Within the study of adsorption in HSE06+D4 (starting from r2SCAN's structures), the (0 0 1) facet of CaAgTlIn in Pmma is found to have a H adsorption energy (HSE06+D4) of 0.23 eV, a HSE06-D4 adsorption energy of CO of -0.65 eV and an E_ads(H) − E_ads(CO) (HSE06+D4) of 0.88 eV. The (0 0 1) facet of orthorhombic perovskite calcium zirconium oxide was studied in the study of adsorption in HSE06+D4 (starting from r2SCAN's structures), where its H adsorption energy (HSE06+D4) equals 1.00 eV.